According to HSE06 hybrid DFT, H4OGe2Br2 [R3m, rhombohedral] has a calculated VBM–CBM gap of 1.1 eV.

According to DD-r2SCANH with spin-orbit coupling, ThCs2Cl6 [P-3m1, trigonal] has a calculated VBM–CBM gap of 8.3 eV.

At the DFT (PBE) level, HgCd3S3Se [P3m1, trigonal] (+1.2% shear strain between [1-100] and [11-20]) (remark: doubtful: the gap is so narrow that the bands may be crossed or inverted) shows a calculated VBM–CBM gap of 0.1 eV.

According to HSE06 hybrid DFT, ThCdAsN [P4/nmm] has a calculated VBM–CBM gap of 1.4 eV.

According to r2SCAN meta-GGA, Nb2HfSr3O9 [C2/c, monoclinic] has a calculated VBM–CBM gap of 0.0 eV.

According to HSE06 hybrid DFT, MoCaBa3O7 [P21, monoclinic] has a calculated VBM–CBM gap of 3.4 eV.

According to HSE06 hybrid DFT, Cs2Po [P-62m, hexagonal] has a calculated VBM–CBM gap of 1.9 eV.

According to r2SCAN meta-GGA, Cr2Li2O7 [C2/m, monoclinic] has a calculated VBM–CBM gap of 2.7 eV.

At the DFT-LDA level, Mo3Nb [P2/m, monoclinic] shows a calculated VBM–CBM gap of 0.0 eV.

In experiments on Ta2O5 (phase not stated), the band gap is 3.9 eV. According to r2SCAN meta-GGA, Ta2O5 [I41/amd] has a calculated VBM–CBM gap of 2.8 eV.

At the PBE0@PBE level, AlBP2 [P-4m2] (-0.75% biaxial strain in the (110) plane) shows a calculated VBM–CBM gap of 1.9 eV.

In the lab, unstrained BN (phase not stated) shows a band gap of 6.0 eV. At the HSE06 hybrid DFT level, BN [Fmm2] (+1% biaxial strain in the (010) plane, other dimensions held) shows a calculated VBM–CBM gap of 4.6 eV.

According to HSE06 hybrid DFT, ScAgS2 [R-3m, rhombohedral] has a calculated VBM–CBM gap of 2.5 eV.

According to HSEsol, Sr3KSiCl3 [Pm-3m, cubic] has a calculated VBM–CBM gap of 0.5 eV.

At the DFT (PBE) level, Rh4ScSi2 [P42/mnm, tetragonal] shows a calculated VBM–CBM gap of 0.0 eV.

When SnI2 (C2/m) is measured, the band gap is 2.4 eV. According to r2SCAN+rVV10, SnI2 [I41/amd, tetragonal] has a calculated VBM–CBM gap of 1.1 eV.